Computed values

Ti2As (space group I4/mmm) | MS-B86bl | E_form -0.88 eV per atom
tetragonal LaCuOS(001) deposited on hexagonal MoSe2(0001) | r2SCAN+rVV10 | ideal work of separation (W_sep) 0.709 J m-2 | smallest cross-interface atomic separation 2.36 Å | dipole-induced potential shift at the interface 0.137 eV
CrAlH6 (space group R-3) | HSE06 | calculated electronic band gap 2.75 eV
CaSnSiS4 (space group P21/m) | r2SCAN+rVV10 | mean Bader basin volume V_Bader of Ca 13.7 Å3 | mean Bader basin volume V_Bader of Sn 22.9 Å3 | mean Bader basin volume V_Bader of Si 5.4 Å3 | mean Bader basin volume V_Bader of S 29.5 Å3